Calculated properties

Q: What does PBEsol+DMFT give for hexagonal TaCo3 (0001) [P6_3/mmc] (t_film = 8.2 Å)?
A: The Sommerfeld parameter γ is 31.068 mJ/(mol K²).

Task: estimate the PBEsol+DMFT result for orthorhombic V5FeC2 [Pmn2_1].
Answer: Sommerfeld parameter γ 29.312 mJ/(mol K²)

Q: What does PBEsol+DMFT give for orthorhombic Fe2AlB2 [Cmmm] (+3.6% [100] uniaxial strain, lateral dimensions fixed)?
A: The Sommerfeld parameter γ is 34.145 mJ/(mol K²).

Q: What does PBEsol+DMFT give for tetragonal Ba2TiS2Te2 [I4/mmm]?
A: The Sommerfeld parameter γ is 2.205 mJ/(mol K²).

Task: estimate the PBEsol+DMFT result for trigonal Ir2Co7Ni [P3m1] (under 10 GPa).
Answer: Sommerfeld parameter γ 126.4 mJ/(mol K²)

Task: estimate the PBEsol+DMFT result for hexagonal Pt5Ni (10-10) [P-62m] (t_film = 8.1 Å).
Answer: Sommerfeld parameter γ 34.650 mJ/(mol K²)

Task: estimate the PBEsol+DMFT result for monoclinic Nb2CoSi2 (010) [C2/m] (t_film = 3.7 Å).
Answer: Sommerfeld parameter γ 12.530 mJ/(mol K²)

Q: What does PBEsol+DMFT give for tetragonal LaFe2In2B [P4/mmm]?
A: The Sommerfeld parameter γ is 21.120 mJ/(mol K²).

Task: estimate the PBEsol+DMFT result for Co2Ni2Cu3 [Imm2] (-1.5% uniaxial strain along [001], other dimensions held).
Answer: Sommerfeld parameter γ 117.32 mJ/(mol K²)

Q: What does PBEsol+DMFT give for ZnOsPd6 [P4/mmm]?
A: The Sommerfeld parameter γ is 16.696 mJ/(mol K²).

Q: What does PBEsol+DMFT give for tetragonal HfFeAuSi2 [I-4m2]?
A: The Sommerfeld parameter γ is 12.230 mJ/(mol K²).

Task: estimate the PBEsol+DMFT result for a (100) slab of Cu8Al (around 8 Å thick, {110} surface in the parent cubic setting, substitutional Ni on the outermost Cu sites).
Answer: Sommerfeld parameter γ 15.831 mJ/(mol K²)